Simulation summary

| crystal | space group | theory | cell volume (12 atoms) [Å³] |
|---|---|---|---|
| ordered Zr0.75Ti0.25O2 | P-4m2 | DFT-PBEsol | 128.6 |